DFT results

Q: What does HSE06+BSE give for B6AsN5 (P31m)?
A: The index of refraction n at a wavelength of 589 nm accounting for electron-hole attraction is 2.362.

Task: estimate the G0W0+BSE result for wurtzite carborundum (-1.2% strain applied along the [1-100] axis).
Answer: index of refraction n at a wavelength of 589 nm accounting for electron-hole attraction 2.715
Measurements on unstrained SiC (2H, P63mc) find a refractive index of 2.6686 (at 500 nm).

Q: What does HSE06+BSE give for SrCaRuH6 (F-43m)?
A: The index of refraction n at a wavelength of 589 nm accounting for electron-hole attraction is 2.191.